Crystal  Space group  Theory  Remark  Result
Hf2 N3 Ta1  #12  DFT-LDA  -  unit cell volume (Z = 2) 130.0 Å³; volume per atom 10.83 Å³
Sb3 Sn1  #166  SCAN+rVV10  -  unit cell volume (hexagonal axes, 24 atoms) 689.4 Å³
Co4B3  C2/c  GGA-PBEsol  -  unit cell volume (28 atoms) 224.8 Å³; volume per atom 8.027 Å³
Be2 Cd1 Ge2  #129  PET-OMAD-S (machine-learned potential)  -  conventional cell volume 153.0 Å³; number of formula units Z 2
Al2 Ni1 Ru1  #31  MACE-MPA-0 (machine-learned potential)  doubtful: it relaxed to a cell whose proportions differ from the given one's by over 8%  cell volume V (Z = 2) 113.2 Å³
Cu1 H6 K2 Li1  #225  r²SCAN  -  unit cell volume 458.4 Å³; number of formula units Z 4
Ge7 Pb1  #121  GGA-PBEsol  -  unit-cell volume 396.6 Å³; number of atoms in the cell 16
Cl4 In1 K2 Rb1  #10  r2SCAN+rVV10  -  unit cell volume 254.3 Å³; number of formula units Z 1
Mo1 Se2 Te2 Zr1  #10  r2SCAN+rVV10  -  unit-cell volume 154.4 Å³; number of formula units Z 1
Co3 H2 O10 P2  #2  r2SCAN+U  -  volume of the conventional unit cell 163.0 Å³; number of formula units Z 1; volume per atom 9.590 Å³
rutile HfO2  P42/mnm  GGA-PBE  -  conventional cell volume (Z = 2) 76.46 Å³
LaBiIn2O6  Pmn21  PET-OMAD-S (machine-learned potential)  -  volume of the unit cell 278.5 Å³; number of atoms in the cell 20